* BaTi₂SnS₆ (space group P4/mmm, No. 123): PET-OMAD-S (machine-learned potential) cell volume V 210.5 Å³, number of atoms in the cell 10
* NbS₂Br₂ (space group P1̄, No. 2): r²SCAN+rVV10 cell volume V (Z = 2) 244.6 Å³
* PbSrZr₂O₆ (space group Cmmm, No. 65): WC cell volume V 278.0 Å³, number of atoms in the cell 20
* Ag₂AuGeS₄ (space group I4̄2m, No. 121): r2SCAN cell volume V (Z = 2) 354.9 Å³, volume per atom 22.18 Å³